Crystal	Symmetry	System	Method	Surface formation energy [J/m²]
NbCoSi	#62	(012) surface plane, without spin polarization	r²SCAN	2.92